Calculated properties

- HfS$_{3}$Sn (Pnma, orthorhombic), conduction electrons: r2SCAN + spin-orbit coupling peak τ-scaled power factor σS²/τ at 300 K 15 ×10¹⁰ W/(m K² s), peak τ-scaled power factor σS²/τ at 600 K 28 ×10¹⁰ W/(m K² s), peak τ-scaled power factor σS²/τ at 900 K 39 ×10¹⁰ W/(m K² s)
- HgCd7Te8 (F-43m): r2SCAN+rVV10 K/μ 3.16, longitudinal acoustic velocity 3.18 km s⁻¹, shear sound velocity 1.50 km s⁻¹, average sound velocity 1.69 km s⁻¹, T$_{D}$ 154 K, lower limit of lattice thermal conductivity 0.32 W/m-K
- monoclinic alumina(100)/cubic SiGe(110) interface: r2SCAN+rVV10 with HSE06 band edges barrier height for holes going from Al$_{2}$O$_{3}$ to SiGe -3.60 eV, barrier height for electrons going from SiGe to Al$_{2}$O$_{3}$ 2.03 eV
- BrI$_{3}$Li$_{4}$ (Pmn2$_{1}$, orthorhombic): r2SCAN shifted to the HSE06 gap + spin-orbit coupling refractive index extrapolated to infinite wavelength 1.78, high-frequency dielectric constant ε$_{∞}$ 3.18, index of refraction at 589 nm 1.82, Δn(λ → ∞) 0.007, double refraction for 589 nm light 0.009, Abbe number 29
- AsPd$_{3}$ (I-4, tetragonal): Meep, on r2SCAN wire grid polarizer contrast ratio at 365 nm 24.9 dB, transmission of the wire grid at 365 nm 65 %
- GeSiSn$_{2}$ (R3m, rhombohedral), biaxially strained by +1.5% in the (0001) plane: PET-OMAD-S (machine-learned potential) strain energy per atom 4.386 meV/atom, mean in-plane stress σ$_{∥}$ (positive = tensile) 1.642 GPa
- Nb4IrB4 (Immm): r²SCAN formation enthalpy -0.77 eV atom⁻¹
- Cu$_{2}$HfY (P4/mmm, tetragonal): r²SCAN Fermi-level density of states 0.79 per eV per atom
- MgZn2In (Amm2): r²SCAN interband ε$_{2}$ at 0.5 eV 49, interband ε$_{2}$ at 0.75 eV 37, interband ε$_{2}$ at 1 eV 47, interband ε$_{2}$ at 1.25 eV 47, interband ε$_{2}$ at 1.5 eV 64, interband ε$_{2}$ at 2 eV 30
- Ba$_{3}$O$_{9}$SrTa$_{2}$ (P6$_{3}$/mmc, hexagonal): r2SCAN+U, scaled to measurement r2SCAN+U-derived photon energy of Mn(II) emission 2.07 eV
- Ga2SiTe (I-42d): r2SCAN+rVV10 formation enthalpy -0.18 eV atom⁻¹
- Ge$_{2}$LaMnRu (I-4m2, tetragonal): r²SCAN interband ε$_{2}$ at 3 eV 13, interband ε$_{2}$ at 5 eV 8.7
- Cs$_{2}$H$_{4}$Ni (I4/mmm, tetragonal): r²SCAN closest Ni–H contact distance 1.53 Å, closest Cs–H contact distance 3.11 Å
- Al$_{3}$Li (Cmmm, orthorhombic): PBEsol+D3(BJ) volume per atom 15.4 Å³/atom
- AgAlS$_{2}$ (R-3m, rhombohedral): WC (remark: doubtful) CBM effective mass 0.24 m_0
- orthorhombic antiperovskite OSiSr$_{3}$: r2SCAN + spin-orbit coupling (remark: The undoped crystal's own electrons and holes change the coefficient by 10 μV/K or more up to 10¹⁸ per cm³ at 600 K and up to 10¹⁹ at 900 K, and the second set's often at heavier doping and lower temperature too. Those values hang on the gap, and on giving electrons and holes the same relaxation time. r2SCAN usually makes a gap too narrow. HSE06 gives these bands a gap of 0.71 eV) intrinsic a-axis conductivity per unit relaxation time (σ$_{a}$/τ) at T = 300 K 6.1e-05 ×10¹⁸ per Ω m s, intrinsic a-axis conductivity per unit relaxation time (σ$_{a}$/τ) at T = 600 K 0.030 ×10¹⁸ per Ω m s, intrinsic a-axis conductivity per unit relaxation time (σ$_{a}$/τ) at T = 900 K 0.31 ×10¹⁸ per Ω m s, b-axis electrical conductivity per relaxation time σ/τ of the undoped material at 300 K 0.00011 ×10¹⁸ per Ω m s, b-axis electrical conductivity per relaxation time σ/τ of the undoped material at 600 K 0.040 ×10¹⁸ per Ω m s, b-axis electrical conductivity per relaxation time σ/τ of the undoped material at 900 K 0.37 ×10¹⁸ per Ω m s